Within r2SCAN, monoclinic Be7SiN6 [Pc] (window: 880 1010) (remark: with a line 91% as strong at 979 cm⁻¹) is found to have a frequency of the strongest IR mode between 880 and 1010 cm⁻¹ of 936 cm-1.